[r2SCAN meta-GGA] Sc₂Ti₄Sn₃C₃ (C2/c, no. 15): mean net atomic charge of Sc from Bader analysis = 1.58 e, mean net atomic charge of Ti from Bader analysis = 1.51 e, mean net atomic charge of Sn from Bader analysis = -0.93 e, mean net atomic charge of C from Bader analysis = -2.14 e
[r2SCAN+rVV10] C₁₃H₁₂O₅ (P2₁, no. 4): electron band mass = 2.30 m_e
[r2SCAN meta-GGA] Hf₃Mn₇Fe₂ (R3̄m, no. 166): electron occupation of the 5d subshell per hafnium atom = 3.2, occupied Hf 5d band centre relative to EF = -2.08 eV, electron occupation of the 3d subshell per manganese atom = 5.7, occupied Mn 3d band centre relative to EF = -2.65 eV, electron occupation of the 3d subshell per iron atom = 6.9, occupied Fe 3d band centre relative to EF = -2.10 eV
[r2SCAN meta-GGA] MgFe₂RuO₆ (R3, no. 146): mean atomic volume = 10.2 Å³ per atom